DFT-r2SCAN run on Ni2AlSi in P4/mmm finished: absorption cross section per unit volume of a small sphere in water from 400 to 700 nm = 17 μm²/μm³, absorption cross section per unit volume of a small sphere in water from 700 to 1350 nm = 7.7 μm²/μm³
r2SCAN+rVV10 run on GeNSr3 in Pm-3m finished: absorption cross section per unit volume of a small sphere in water from 400 to 700 nm = 7.2 μm²/μm³, absorption cross section per unit volume of a small sphere in water from 700 to 1350 nm = 17 μm²/μm³